First-principles data

formula  symmetry  system  method  lattice thermal conductivity [W/(m K)]  isotopically pure lattice thermal conductivity [W/(m K)]  lattice thermal conductivity in 100 nm grains [W/(m K)]  lattice thermal diffusivity [mm²/s]  isochoric heat capacity [MJ/(m³ K)]  heat capacity weighted anharmonic linewidth percent of frequency
V2Ga2O7  C2/c, #15  at 600 K  r2SCAN+U  2.1  2.1  2.0  0.67  3.18  8.0